Simulation summary

FeSi-type CoSi by vdW-DF3-opt2 -> spin moment at the Co site 0.00 Bohr magnetons